First-principles data

Formula  Space group  Functional  Remark  Result
TlCoVO4  Cm  PBE+U  -  cell volume V 353.9 Å³; number of atoms in the cell 28
cubic CdHg$_{3}$S$_{4}$  P-43m, #215  PBEsol  -  unit cell volume 202.8 Å³; number of formula units Z 1
triclinic GaClF$_{2}$  P-1, #2  HSE06+D3  -  cell volume (Z = 8) 570.2 Å³; volume per atom 17.82 Å³
monoclinic Ti$_{2}$Zr$_{2}$N$_{3}$  C2/m, #12  MACE-MPA-0 (machine-learned potential)  -  unit cell volume (14 atoms) 171.8 Å³; volume per atom 12.27 Å³
tetragonal SrCuSi  I4$_{1}$md, #109  HSE06  -  unit cell volume 270.0 Å³; number of formula units Z 4; volume per atom 22.50 Å³
rhombohedral In$_{2}$Sn$_{2}$Te$_{3}$  R-3m, #166  vdW-DF-cx  -  conventional cell volume (hexagonal axes, Z = 3) 654.8 Å³
calcite-type gallium orthoborate  R-3c, #167  r2SCAN+D4  -  volume of the conventional unit cell (hexagonal axes, Z = 6) 255.0 Å³
monoclinic Cd$_{5}$HgTe$_{6}$  C2/m, #12  PET-MAD-S 1.6 (machine-learned potential)  -  conventional cell volume (24 atoms) 710.1 Å³
rhombohedral Sc$_{2}$Fe$_{17}$C$_{3}$  R-3m, #166  SevenNet-l3i5 (machine-learned potential)  -  unit-cell volume (hexagonal axes) 770.1 Å³; number of atoms in the cell 66
hexagonal LiNbTe$_{2}$  P6$_{3}$/mmc, #194  PET-OMat-S (machine-learned potential)  -  unit cell volume 185.6 Å³; number of atoms in the cell 8
hexagonal KLiSe  P-6m2, #187  r2SCAN+D3(BJ)  -  volume of the unit cell (3 atoms) 75.69 Å³
W3MoS2Se6  P3m1  rev-vdW-DF2  -  cell volume (12 atoms) 241.7 Å³; volume per atom 20.14 Å³
trigonal AlBNP  P3m1, #156  revPBE  -  conventional cell volume 47.29 Å³; number of formula units Z 1
rhombohedral Ni$_{2}$As$_{2}$S$_{3}$Se$_{3}$  R3, #146  optB88-vdW  doubtful: the cell's symmetry or starting geometry may have kept it from a lower structure  volume of the unit cell (hexagonal axes, 30 atoms) 613.8 Å³; volume per atom 20.46 Å³
monoclinic BaSb$_{2}$  P2$_{1}$/m, #11  PET-OMat-S (machine-learned potential)  -  cell volume V (6 atoms) 218.4 Å³; volume per atom 36.41 Å³
Si2H7NS  Cc  rVV10  -  unit cell volume (44 atoms) 538.9 Å³
tetragonal Sn$_{5}$S$_{2}$Se$_{3}$  I4/mmm, #139  PET-MAD-S 1.6 (machine-learned potential)  -  volume of the conventional unit cell 527.2 Å³; number of atoms in the cell 20
LaInO3  Imma  r2SCAN  -  unit cell volume (Z = 4) 282.6 Å³
In2Cu3SnSb3  Cm  PBEsol  -  volume of the unit cell 392.1 Å³; number of formula units Z 2
rhombohedral MgCd$_{3}$HgS$_{5}$  R3m, #160  PBEsol  -  unit cell volume (hexagonal axes, 30 atoms) 732.0 Å³
Ni2HoB2  C2/c  r2SCAN  -  unit cell volume (Z = 4) 236.8 Å³
orthorhombic Ti$_{3}$S  Cmcm, #63  r2SCAN  -  conventional cell volume 240.0 Å³; number of atoms in the cell 16
rhombohedral BaYbTe$_{2}$  R-3m, #166  PBE  -  unit cell volume (hexagonal axes) 446.9 Å³; number of atoms in the cell 12
hexagonal Be$_{2}$TaVC$_{2}$  P-6m2, #187  PET-OMat-S (machine-learned potential)  -  volume of the conventional unit cell 52.36 Å³; number of atoms in the cell 6
monoclinic Sc$_{3}$CO$_{2}$  C2/m, #12  r2SCAN  -  conventional cell volume (Z = 6) 417.2 Å³; volume per atom 11.59 Å³
CsNaSe  P4/nmm  PBE  -  unit-cell volume 208.1 Å³; number of atoms in the cell 6
cubic SrRhAs  P2$_{1}$3, #198  r2SCAN  -  conventional cell volume (12 atoms) 278.2 Å³
tetragonal AgCu$_{5}$  P4/mmm, #123  HISS  -  unit cell volume (Z = 1) 77.90 Å³
tetragonal Fe$_{2}$Al  I4/mmm, #139  r2SCAN  -  volume of the conventional unit cell 74.45 Å³; number of formula units Z 2
orthorhombic CaGa$_{2}$Al$_{2}$  Imm2, #44  PBEsol  -  unit-cell volume 203.2 Å³; number of formula units Z 2; volume per atom 20.32 Å³
orthorhombic PbSi$_{4}$C  Imm2, #44  PBEsol  -  unit cell volume (12 atoms) 228.4 Å³; volume per atom 19.03 Å³
w-indium mononitride  -  vdW-DF-cx  -  unit cell volume (Z = 2) 62.32 Å³